r2SCAN+rVV10 predicts that KLiY2Cl8 (P2/m) has a conventional cell volume of 329.2 Å³ and a number of formula units Z of 1.
GGA-PBEsol predicts that NaO (Immm) has a volume of the conventional unit cell of 105.0 Å³ and a number of atoms in the cell of 8.
MACE-MPA-0+D3(BJ) (machine-learned potential) gives SiGe3O8 (P3) a unit cell volume of 207.7 Å³ and a number of formula units Z of 1.
r2SCAN+D3(BJ) predicts that Cu2TeBr6 (R-3) has a volume of the unit cell (hexagonal axes) of 755.5 Å³ and a number of formula units Z of 3.